First-principles data

PBEsol gives zinc-blende BP an average linear CTE at 300 K of 2.841 10⁻⁶/K, a Grüneisen coefficient at a temperature of 300 K of 0.685, a C_p(300 K) of 29.38 J/(mol K) and a S(298.15 K) of 19.964 J/(mol K). When it is measured, the linear thermal expansion coefficient is 3.65 10⁻⁶/K (zincblende), the heat capacity is 29.6 J/(mol K) (cubic) and the standard entropy is 27 J/(mol K).
PET-OMAD-S (machine-learned potential) gives rock-salt ScAs [Fm-3m, No. 225] an average linear CTE at 300 K of 11.70 10⁻⁶/K, a Grüneisen coefficient at a temperature of 300 K of 1.603, a C_p(300 K) of 47.26 J/(mol K) and a S(298.15 K) of 59.44 J/(mol K).